Simulation summary

PET-OMat-S (machine-learned potential) run on In₂B₂Al₃As₇ (R3m, #160) finished: cell volume V (hexagonal axes) = 942.0 Å³, number of formula units Z = 3, volume per atom = 22.43 Å³
HSE06 hybrid DFT run on Ca2TaPt4Si3 (P-4m2) finished: cell volume V = 178.6 Å³, number of formula units Z = 1